- Nb3GeC (Cmcm): DFT (r2SCAN) R at λ = 450 nm 50 %, R at λ = 550 nm 54 %, R at λ = 633 nm 56 %, R at λ = 650 nm 57 %
- Ca3Pd7Si4 (C2/m): DFT (r2SCAN) R at λ = 450 nm 50 %, R at λ = 550 nm 54 %, R at λ = 633 nm 56 %, R at λ = 650 nm 57 %
- orthorhombic Ba₃Pt₂In₃ intermetallic (No. 63): DFT (r2SCAN) R at λ = 450 nm 42 %, R at λ = 550 nm 42 %, R at λ = 633 nm 52 %, R at λ = 650 nm 54 %
- hexagonal ZrAuZn₄ intermetallic (No. 191): DFT (r2SCAN) R at λ = 450 nm 40 %, R at λ = 550 nm 52 %, R at λ = 633 nm 55 %, R at λ = 650 nm 55 %